monoclinic Bi1 Ir1 O4 in P2$_{1}$/c, no. 14; r2SCAN (remark: the magnetic order is undecided); total magnetic moment 0.00 μB per formula unit
triclinic Au1 Cl2 Se6 in P$\bar{1}$, no. 2; rev-vdW-DF2; total spin moment per formula unit 0.00 μB
Be2CON2 in P63mc; r2SCAN+rVV10; magnetic moment 0.00 μB/formula unit
tetragonal F6 K2 Ni1 Rb1 in I4/m, no. 87; PBE+U (remark: another spin order may be lower); total magnetic moment 3.0 μB/formula unit
orthorhombic Be6 Ir2 Pt1 Ti3 in Immm, no. 71; r2SCAN; total magnetic moment 0.00 μB/formula unit
BaAgPuO5 in C2/c; r2SCAN; magnetic moment 0.00 μB per formula unit
Cs3Sc3Mo2S10 in C2/m; r2SCAN+rVV10; net magnetic moment 0.00 μB/formula unit
orthorhombic Ce2 Gd1 Pb3 Pt3 in Amm2, no. 38; r2SCAN; magnetic moment 9.35 μB/formula unit
rhombohedral cadmium cyanamide in R3m, no. 160; r2SCAN+rVV10; net magnetic moment 0.00 μB per formula unit
orthorhombic silicon carbide in Pmn2$_{1}$, no. 31; PBE; total spin moment per formula unit 0.00 μB
tetragonal SRO in P4/mmm, no. 123; WC; total magnetic moment 0.00 μB/formula unit
Li4Al3NbO8 in P3m1; r2SCAN; total magnetic moment 0.00 μB per formula unit
monoclinic Fe1 Na1 S3 V1 in P2$_{1}$/m, no. 11; r2SCAN; net magnetic moment 0.00 μB per formula unit
SrAu2 in Fd-3m; r2SCAN; magnetic moment per formula unit 0.00 μB
trigonal La1 Li1 S2 in P3m1, no. 156; r2SCAN; magnetic moment per formula unit 0.00 μB
tetragonal mercury indium sulfide in I$\bar{4}$2m, no. 121; r2SCAN; total spin moment 0.00 μB/formula unit
monoclinic As7 Lu1 S48 Sb24 in Cm, no. 8; r2SCAN+D4; total spin moment 0.00 μB per formula unit
SmTlSe2 in R-3m; PBEsol (remark: other calculations of this phase find no net moment); net magnetic moment 5.08 μB/formula unit
cubic Cs3 O3 P1 S1 in P2$_{1}$3, no. 198; r2SCAN; total spin moment 0.00 μB/formula unit
orthorhombic B2 Ga2 Mo1 W1 in Pmmn, no. 59; r2SCAN; net magnetic moment 0.00 μB per formula unit
cubic Gd1 In3 in Pm$\bar{3}$m, no. 221; AM05 (remark: in its own antiferromagnetic order); total magnetic moment 0.00 μB per formula unit
ZrTaO4 in C2/m; HSE06; net magnetic moment 0.00 μB per formula unit
trigonal Cu1 H1 S1 in P$\bar{3}$m1, no. 164; r2SCAN+D4; magnetic moment 0.00 μB per formula unit
Cu3Au-type Ni$_{3}$In; PBEsol; total magnetic moment 0.7 μB/formula unit
tetragonal cadmium metatantalate in P4$_{2}$/mnm, no. 136; r2SCAN; total spin moment per formula unit 0.00 μB
Mg2NiPd in Fm-3m; r2SCAN; net moment per formula unit 0.2 μB
orthorhombic Ge1 Mn5 in Cmmm, no. 65; optB86b-vdW; net moment per formula unit 3.11 μB
orthorhombic Al1 H1 S2 in Pmn2$_{1}$, no. 31; r2SCAN; net magnetic moment 0.00 μB/formula unit
Na3FeSnS5 in C222; r2SCAN; magnetic moment 0.00 μB/formula unit
monoclinic Hf4 O11 Pr2 in C2, no. 5; PBE (remark: 4f moments left out); net magnetic moment 0.00 μB per formula unit
orthorhombic Cu1 Si1 Ta1 in Pnma, no. 62; r2SCAN; net moment per formula unit 0.00 μB
orthorhombic Ge2 O6 Si1 in Pnma, no. 62; r2SCAN+rVV10; magnetic moment 0.00 μB per formula unit